| Compound | Space group | Case | Functional | Remark | Result |
|---|---|---|---|---|---|
| monoclinic NaNb₁₀O₁₈ | P2₁/c | - | r²SCAN shifted to the HSE06 gap | - | RI (long-wavelength limit) 3.23; electronic contribution to the dielectric constant 10.4; 589 nm refractive index 3.33; birefringence Δn at long wavelengths 0.437; birefringence at 589 nm 0.409; direct absorption edge (α = 1 μm⁻¹) 1.17 eV |
| amorphous zirconium yttrium oxynitride (Zr₀.₆₄Y₀.₃₆O₁.₃₂₄N₀.₃₃₁) | - | - | r²SCAN+rVV10 | a learned potential made the glass; this method failed its lab check; its conductivities tend to be low | Allen-Feldman thermal conductivity at 600 K 1.10 W/m-K |
| rhombohedral LiLuSe₂ | R3̄m | - | r2SCAN meta-GGA | - | electric field gradient V_zz at Li 0.014 ×10²¹ V/m²; Li-site field-gradient asymmetry parameter 0.00; Li quadrupolar coupling constant C_Q (absolute value) 0.013 MHz; highest nuclear quadrupole resonance frequency of lithium 0.007 MHz; electric field gradient V_zz at Lu 0.31 ×10²¹ V/m²; Lu-site field-gradient asymmetry parameter 0.00 |
| B1 MgO | - | - | r²SCAN for the defects, against the other code's G0W0 band edges | - | p-type pinning level above the G0W0 valence band edge 1.10 eV; n-type Fermi-level limit below the G₀W₀ conduction band edge 1.15 eV |
| monoclinic CsSrAsS₄ | P2₁/m | - | r²SCAN+rVV10 shifted to the HSE06 gap | - | n(589 nm) at 47° from c 2.10; refractive index for 589 nm light polarised parallel to the b-axis 2.16; 589 nm refractive index along an indicatrix axis inclined at 28° to a 2.17 |
| monoclinic HfO2 | P21/c | La on Hf's site next to Lu on Hf's site | HSE06 hybrid DFT | - | binding energy E_b for Fermi level in the middle of the gap (positive if bound) -0.15 eV; binding energy E_b for Fermi level at the conduction band minimum (positive if bound) -0.15 eV |
| columbite-type NiV₂O₆ | - | - | r²SCAN+U | the magnetic order is undecided | maximum on-site magnetic moment 1.67 μ_B; spontaneous magnetization 0.26 T; energy of the lowest non-ferromagnetic order relative to the ferromagnetic state 0.0 meV per magnetic atom |
| orthorhombic Ag₄₇InS₂₄ | Amm2 | - | r²SCANh | - | crystal density 6.68 g/cm^3 |